Task: estimate the r²SCAN, harmonic result for MoZn3 (Pm-3m).
Answer: r2SCAN ratio of the top to the bottom of the first phonon gap (1 if gapless) 1, E_ZPE (r2SCAN) 32.6 meV atom⁻¹ and S_vib(298 K, r2SCAN) 123.6 J/(mol K)

Q: What does r²SCAN+rVV10 give for Cs2MnSe2 (Ibam)?
A: The heat capacity at 50 K and constant volume is 71.0 J/(mol K), the heat capacity at 100 K and constant volume is 102.0 J/(mol K), the heat capacity at 200 K and constant volume is 117.5 J/(mol K), the heat capacity at 298 K and constant volume is 121.5 J/(mol K), the heat capacity at 600 K and constant volume is 124.0 J/(mol K) and the heat capacity at 1000 K and constant volume is 124.5 J/(mol K).